Simulation summary

Crystal, Symmetry, Functional, Bulk elastic modulus [GPa]
TaAu2, I4/mmm, DFT-r2SCAN, 182
AgZn₄Sn, No. 216, DFT-r2SCAN, 77
Ag₅VS₄F₂, No. 38, DFT-r2SCAN, 58
SrCuZn(PO₄)₂, No. 2, DFT-r2SCAN, 94
BaCoIn₃, No. 221, DFT-r2SCAN, 54
LaRu₂Zn₂B, No. 123, DFT-r2SCAN, 135
MgHf₃ZrZn, No. 139, DFT-r2SCAN, 89
VPt₂Au, No. 123, DFT-r2SCAN, 196
TaIr7, Fm-3m, HSEsol, 398
Pd₄PbGeAs₂, No. 6, r²SCAN+rVV10, 113
CsMnGa₂(PO₄)₃·2H₂O, No. 15, r²SCAN+U, 78
Cd₂Ga₂Se₅, No. 4, r²SCAN+rVV10, 40